First-principles data

compound & space group & method & remark & result \\
\hline
C$_{6}$H$_{8}$Cl$_{2}$N$_{2}$Pd & P2/c & r2SCAN+rVV10 & - & energy above hull (E$_{hull}$) 206 meV per atom; cohesive energy per atom 4.53 eV/atom; density 2.24 g/cm^3 \\
Sr3ScCrO6 & R-3c & r2SCAN+U & - & energy above hull (E$_{hull}$) 0.0 meV per atom; density 5.11 g/cm^3 \\
Sr3Hf2VO9 & C2/m & r2SCAN+U & - & energy above hull (E$_{hull}$) 34 meV per atom; density 6.90 g/cm^3; formation energy E$_{f}$ calculated with spin–orbit coupling (SOC) -3.442 eV/atom \\
C$_{10}$H$_{14}$N$_{2}$O$_{4}$ & P$\bar{1}$ & r2SCAN+rVV10 & - & energy above hull (E$_{hull}$) 196 meV per atom; cohesive energy per atom 4.69 eV/atom; density 1.57 g/cm^3 \\
Cr$_{5}$AlSe$_{8}$ & F$\bar{4}$3m & DFT-r2SCAN & - & energy above hull (E$_{hull}$) 0.0 meV per atom; cohesive energy per atom 3.80 eV/atom; density 5.12 g/cm^3 \\
ScCdRbS$_{3}$ & P2$_{1}$/m & r2SCAN+rVV10 & - & energy above hull (E$_{hull}$) 72 meV per atom; cohesive energy per atom 4.14 eV/atom; density 3.66 g/cm^3 \\
NaScIn2Br6 & R3 & r2SCAN+rVV10 & - & energy above hull (E$_{hull}$) 21 meV per atom; cohesive energy per atom 3.37 eV/atom; density 4.17 g/cm^3 \\
CrFr$_{3}$F$_{6}$ & Fm$\bar{3}$m & r2SCAN+U & - & energy above hull (E$_{hull}$) 0.0 meV per atom; density 6.31 g/cm^3; formation energy E$_{f}$ calculated with spin–orbit coupling (SOC) -3.044 eV/atom \\
Sn$_{3}$PbCs$_{4}$Cl$_{12}$ & Im$\bar{3}$m & r2SCAN+rVV10 & - & energy above hull (E$_{hull}$) 28 meV per atom; cohesive energy per atom 3.34 eV/atom; density 3.70 g/cm^3; formation energy E$_{f}$ calculated with spin–orbit coupling (SOC) -1.705 eV/atom \\
CoTl$_{2}$F$_{4}$ & C2/m & r2SCAN+U & - & energy above hull (E$_{hull}$) 0.0 meV per atom; density 7.70 g/cm^3; formation energy E$_{f}$ calculated with spin–orbit coupling (SOC) -2.067 eV/atom \\
NpU$_{2}$Rb$_{3}$O$_{9}$ & P$\bar{3}$m1 & DFT-r2SCAN & - & energy above hull (E$_{hull}$) 19 meV per atom; cohesive energy per atom 5.98 eV/atom; density 7.60 g/cm^3; formation energy E$_{f}$ calculated with spin–orbit coupling (SOC) -3.133 eV/atom \\
FrK5I6 & C2/m & r2SCAN+rVV10 & - & energy above hull (E$_{hull}$) 23 meV per atom; density 3.56 g/cm^3; formation energy E$_{f}$ calculated with spin–orbit coupling (SOC) -1.665 eV/atom \\
C$_{10}$H$_{15}$Br$_{2}$N$_{3}$Zn & P$\bar{1}$ & r2SCAN+rVV10 & - & energy above hull (E$_{hull}$) 160 meV per atom; cohesive energy per atom 4.42 eV/atom; density 2.04 g/cm^3 \\
BaTl$_{2}$I$_{4}$ & Cmmm & r2SCAN+rVV10 & - & energy above hull (E$_{hull}$) 65 meV per atom; cohesive energy per atom 3.07 eV/atom; density 5.27 g/cm^3; formation energy E$_{f}$ calculated with spin–orbit coupling (SOC) -1.193 eV/atom \\
Pd$_{4}$Zr$_{3}$Sb$_{4}$ & I$\bar{4}$2m & DFT-r2SCAN & - & energy above hull (E$_{hull}$) 0.0 meV per atom; cohesive energy per atom 4.80 eV/atom; density 7.81 g/cm^3; formation energy E$_{f}$ calculated with spin–orbit coupling (SOC) -0.828 eV/atom \\
SnUIn$_{2}$Cl$_{8}$ & P$\bar{1}$ & r2SCAN+rVV10 & - & energy above hull (E$_{hull}$) 85 meV per atom; cohesive energy per atom 3.62 eV/atom; density 3.98 g/cm^3; formation energy E$_{f}$ calculated with spin–orbit coupling (SOC) -1.511 eV/atom \\
Zn$_{2}$CuSeO$_{6}$ & C2/c & r2SCAN+U & - & energy above hull (E$_{hull}$) 63 meV per atom; density 5.77 g/cm^3 \\
Na$_{3}$SiH$_{7}$ & C2/m & DFT-r2SCAN & - & energy above hull (E$_{hull}$) 17 meV per atom; cohesive energy per atom 2.35 eV/atom; density 1.44 g/cm^3 \\
C$_{5}$H$_{8}$N$_{4}$O$_{2}$ & Pca2$_{1}$ & r2SCAN+rVV10 & - & energy above hull (E$_{hull}$) 258 meV per atom; cohesive energy per atom 4.55 eV/atom; density 1.53 g/cm^3 \\
MnKCsF$_{4}$ & I4mm & r2SCAN+U & - & energy above hull (E$_{hull}$) 17 meV per atom; density 3.91 g/cm^3 \\
cadmium disulfate & P2$_{1}$/c & DFT-r2SCAN & - & energy above hull (E$_{hull}$) 0.0 meV per atom; cohesive energy per atom 4.10 eV/atom; density 3.42 g/cm^3 \\
Cu2PdCl4 & I4/m & DFT-r2SCAN & - & energy above hull (E$_{hull}$) 38 meV per atom; cohesive energy per atom 3.06 eV/atom; density 3.92 g/cm^3 \\
Ga$_{2}$BaI$_{6}$ & R3 & r2SCAN+rVV10 & - & energy above hull (E$_{hull}$) 5 meV per atom; cohesive energy per atom 2.92 eV/atom; density 4.41 g/cm^3; formation energy E$_{f}$ calculated with spin–orbit coupling (SOC) -1.012 eV/atom \\
Mo$_{2}$TlO$_{2}$Cl$_{7}$ & P$\bar{1}$ & r2SCAN+U+rVV10 & - & energy above hull (E$_{hull}$) 30 meV per atom; density 3.96 g/cm^3; formation energy E$_{f}$ calculated with spin–orbit coupling (SOC) -1.246 eV/atom \\
Sr2OsN4 & P21/m & DFT-r2SCAN & - & energy above hull (E$_{hull}$) 0.0 meV per atom; cohesive energy per atom 5.03 eV/atom; density 5.79 g/cm^3; formation energy E$_{f}$ calculated with spin–orbit coupling (SOC) -0.620 eV/atom \\
HfDy$_{2}$Li$_{2}$S$_{6}$ & C2/m & DFT-r2SCAN & 4f levels left out & energy above hull (E$_{hull}$) 17 meV per atom; density 4.97 g/cm^3; formation energy E$_{f}$ calculated with spin–orbit coupling (SOC) -2.021 eV/atom \\
NdTbH2I4 & P-6m2 & r2SCAN+rVV10 & 4f levels left out & energy above hull (E$_{hull}$) 4 meV per atom; density 6.13 g/cm^3; formation energy E$_{f}$ calculated with spin–orbit coupling (SOC) -1.408 eV/atom \\
NaIrF6 & C2/m & DFT-r2SCAN & - & energy above hull (E$_{hull}$) 5 meV per atom; cohesive energy per atom 3.76 eV/atom; density 4.27 g/cm^3; formation energy E$_{f}$ calculated with spin–orbit coupling (SOC) -2.100 eV/atom \\
La2AlCrO6 & C2/m & r2SCAN+U & - & energy above hull (E$_{hull}$) 5 meV per atom; density 6.63 g/cm^3 \\
GaSb4F13 & I-4 & DFT-r2SCAN & - & energy above hull (E$_{hull}$) 99 meV per atom; cohesive energy per atom 3.74 eV/atom; density 4.61 g/cm^3; formation energy E$_{f}$ calculated with spin–orbit coupling (SOC) -2.374 eV/atom \\
MnYSrS$_{4}$ & P$\bar{1}$ & DFT-r2SCAN & - & energy above hull (E$_{hull}$) 86 meV per atom; cohesive energy per atom 4.82 eV/atom; density 3.65 g/cm^3 \\
BiY$_{3}$Pb$_{4}$O$_{14}$ & R$\bar{3}$m & DFT-r2SCAN & - & energy above hull (E$_{hull}$) 4 meV per atom; cohesive energy per atom 5.00 eV/atom; density 8.24 g/cm^3; formation energy E$_{f}$ calculated with spin–orbit coupling (SOC) -1.950 eV/atom \\